## LaRhGe (space group P4/nmm)
PBEsol results
basal-plane ρλ: 24.80 10⁻¹⁶ Ω m²
ρλ along the c-axis: 28.01 10⁻¹⁶ Ω m²
isotropic Poisson ratio (VRH): 0.288
longitudinal acoustic velocity (polycrystalline average): 3.844 km/s
isotropic aggregate VS: 2.098 km/s
θD from the mean sound velocity: 251.9 K

## ZrRu2Sb (space group P4/mmm)
r²SCAN results
basal-plane ρλ: 35.07 10⁻¹⁶ Ω m²
ρλ along the c-axis: 10.76 10⁻¹⁶ Ω m²

## Ca2PtNiGe2 (space group P-4m2)
PBEsol results
basal-plane ρλ: 10.26 10⁻¹⁶ Ω m²
ρλ along the c-axis: 30.72 10⁻¹⁶ Ω m²
isotropic Poisson ratio (VRH): 0.307
longitudinal acoustic velocity (polycrystalline average): 3.973 km/s
isotropic aggregate VS: 2.096 km/s
θD from the mean sound velocity: 258.5 K

## ZrGa (space group P4/mmm)
BEEF-vdW results
basal-plane ρλ: 7.968 10⁻¹⁶ Ω m²
ρλ along the c-axis: 15.15 10⁻¹⁶ Ω m²

## W2RuNi (space group I4/mmm)
r²SCAN results
basal-plane ρλ: 8.229 10⁻¹⁶ Ω m²
ρλ along the c-axis: 10.89 10⁻¹⁶ Ω m²

## fcc Ir (space group Fm-3m), -1.6% biaxial strain in the (111) plane
LDA results
basal-plane ρλ: 3.700 10⁻¹⁶ Ω m²
ρλ along the c-axis: 3.521 10⁻¹⁶ Ω m²
strain energy Es: 18.97 meV atom⁻¹
direction-averaged in-plane stress σip (positive for tension): -14.86 GPa

## HfZrMoAu (space group P4mm), at the lattice parameters of HfZrMoRh
PBEsol results
basal-plane ρλ: 10.09 10⁻¹⁶ Ω m²
ρλ along the c-axis: 9.702 10⁻¹⁶ Ω m²

## BaPdCuAl (space group R3m)
r²SCAN results
basal-plane ρλ: 11.69 10⁻¹⁶ Ω m²
ρλ along the c-axis: 42.33 10⁻¹⁶ Ω m²

## LaRu2In2B (space group P4/mmm)
PBEsol results
basal-plane ρλ: 32.18 10⁻¹⁶ Ω m²
ρλ along the c-axis: 25.68 10⁻¹⁶ Ω m²
isotropic Poisson ratio (VRH): 0.238
longitudinal acoustic velocity (polycrystalline average): 5.345 km/s
isotropic aggregate VS: 3.133 km/s
θD from the mean sound velocity: 392.7 K